DFT results

Ce(NH₃)₃Cl₃ (P1̄) was studied in r2SCAN+rVV10, where its E_form equals -1.00 eV atom⁻¹.
Within r2SCAN meta-GGA, SrPtCuIn₅ (Imm2) is found to have an absolute value of the nuclear quadrupole coupling constant of copper of 6.08 MHz and a highest Cu NQR frequency of 3.17 MHz.
Within r2SCAN shifted to the HSE06 gap, NaYSi₂O₆ (C2/c) is found to have a threshold energy for direct absorption of 1 per micrometer of 7.26 eV, a theoretical onset–gap separation (E_onset − E_gap) of 0.51 eV, a threshold energy for direct absorption of 10 per micrometer of 8.12 eV, an α at 589 nm (direct transitions only) of 0.00 per μm and a maximum theoretical PV efficiency for a 0.5-micrometer-thick absorber (direct absorption only) of 0.0 %.
Within HSE06 hybrid DFT, the C_Si–Ti_Si pair in 4H-SiC (P6₃mc) is found to have an Eb (isolated defects minus complex) for p-type limit, EF = Ev of 0.08 eV, an Eb (isolated defects minus complex) for EF = Ev + Eg/2 of 0.08 eV, an Eb (isolated defects minus complex) for n-type limit, EF = Ec of 0.26 eV and an Eb (isolated defects minus complex) for neutral defects of 0.08 eV.